Calculated properties

We ran HSEsol on PdZr<sub>2</sub>Si<sub>2</sub> [Immm] and found that its density of states within about 0.4 eV of the Fermi level is 0.458 states/eV per atom.
When a Nb-for-U substitution in ReUB<sub>4</sub> [Cmmm] (1 out of 4) is calculated with r2SCAN+SOC, the density of states within about 0.4 eV of the Fermi level is 0.522 states/eV per atom.
When Sn2Cd6Se6TeS [Imm2] is calculated with BLYP, the density of states within about 0.4 eV of the Fermi level is 0.151 states/eV per atom.
We ran r2SCAN on Fe7Co2Al3 [Immm] (Immm order with 33% unlike pairs) and found that its density of states within about 0.4 eV of the Fermi level is 0.637 states/eV per atom, its spin polarisation near the Fermi level is -42.26 % and its largest spin moment on one atom is 2.702 μB.
We ran HSE06 on MgCaSb [I4/mmm] and found that its density of states within about 0.4 eV of the Fermi level is 0.156 states/eV per atom.
When Ni<sub>4</sub>Fe<sub>5</sub>Si<sub>3</sub> [Imm2] (Imm2 ordering, 83% unlike pairs) is calculated with HSE06, the density of states within about 0.4 eV of the Fermi level is 0.284 states/eV per atom, the spin polarisation near the Fermi level is -9.66 % and the largest spin moment on one atom is 2.726 μB.
We ran HSE06 on Cu<sub>2</sub>MgBa [C2/m] and found that its density of states within about 0.4 eV of the Fermi level is 0.445 states/eV per atom.
When PbAlCa<sub>6</sub>O<sub>2</sub> [Fm-3m] is calculated with HSE06, the density of states within about 0.4 eV of the Fermi level is 0.437 states/eV per atom, the highest zone-centre vibration of the computed cell is 328.0 cm⁻¹ and the energy of mixing from Ca3AlO and Ca3PbO in the Pm-3m structure is 16.62 meV/atom.
We ran rMS-RPBEl on RhCaGe<sub>3</sub> [I4mm] and found that its density of states within about 0.4 eV of the Fermi level is 0.366 states/eV per atom.
We ran r2SCAN on AlNb<sub>3</sub>N<sub>2</sub> [P6<sub>3</sub>/mmc] ((0001)-plane biaxial strain: -3%, cell clamped out of plane) and found that its density of states within about 0.4 eV of the Fermi level is 0.597 states/eV per atom, its energy relative to the unstrained cell is 34.06 meV/atom and its mean in-plane stress, positive in tension is -11.16 GPa.
We ran PBEsol on La3Ag3In [P-1] (remark: doubtful: it relaxed to a cell whose proportions differ from the given one's by over 8%) and found that its density of states within about 0.4 eV of the Fermi level is 1.091 states/eV per atom, its shear modulus (Hill average) is 9.04 GPa, its Young's modulus (Hill average) is 25.75 GPa, its Poisson's ratio (Hill average) is 0.425, its longitudinal speed of sound in a polycrystal is 3.019 km/s and its transverse speed of sound in a polycrystal is 1.091 km/s.
When Mo<sub>3</sub>NbTa<sub>2</sub> [P4/mmm] is calculated with r2SCAN, the density of states within about 0.4 eV of the Fermi level is 0.732 states/eV per atom.
We ran TM on Nb<sub>5</sub>Ge [Cmmm] and found that its density of states within about 0.4 eV of the Fermi level is 0.874 states/eV per atom.
When PbSn<sub>4</sub>GeSi<sub>2</sub> [I-4] is calculated with GAM, the density of states within about 0.4 eV of the Fermi level is 0.100 states/eV per atom.
When a Sn-for-Pt substitution (site 1 of 2) in AlPt<sub>2</sub> [Pnma] (1 out of 16) is calculated with r2SCAN+rVV10, the density of states within about 0.4 eV of the Fermi level is 0.284 states/eV per atom.
When Sc<sub>2</sub>PSb [C2/m] is calculated with r2SCAN, the density of states within about 0.4 eV of the Fermi level is 0.214 states/eV per atom and the highest zone-centre vibration of the computed cell is 296.0 cm⁻¹.
We ran HSE06 on Mo<sub>2</sub>WTi<sub>2</sub>Ta [P4/mmm] and found that its density of states within about 0.4 eV of the Fermi level is 1.106 states/eV per atom and its energy of mixing from TaW3Mo2 and TaTi3Mo2 in the P4/mmm structure is 79.18 meV/atom.
When a neutral S vacancy in Pd2Te2SeS [P21] (24-atom cell) is calculated with rVV10, the density of states within about 0.4 eV of the Fermi level is 0.502 states/eV per atom.
When Au [P6/mmm] is calculated with r2SCAN, the density of states within about 0.4 eV of the Fermi level is 0.261 states/eV per atom.
When Ga<sub>5</sub>CuO<sub>8</sub> [F-43m] is calculated with LDA, the density of states within about 0.4 eV of the Fermi level is 0.477 states/eV per atom, the spin polarisation near the Fermi level is -8.24 % and the largest spin moment on one atom is 0.080 μB.
When a neutral vacancy on the Ge sublattice (next to 2 Ge, 2 Mo, 3 Si and 3 W) in MoW<sub>2</sub>Ge<sub>3</sub>Si<sub>3</sub> [Cm] (27-atom supercell) is calculated with LDA, the density of states within about 0.4 eV of the Fermi level is 0.353 states/eV per atom.
We ran r2SCAN+D3(BJ) on AgO [C2/m] and found that its density of states within about 0.4 eV of the Fermi level is 0.379 states/eV per atom.
We ran HSE12s on Nb<sub>10</sub>Ge<sub>7</sub> [P-31m] and found that its density of states within about 0.4 eV of the Fermi level is 0.422 states/eV per atom.
When In<sub>2</sub>NAs [P3m1] is calculated with r2SCAN+SOC, the density of states within about 0.4 eV of the Fermi level is 0.114 states/eV per atom.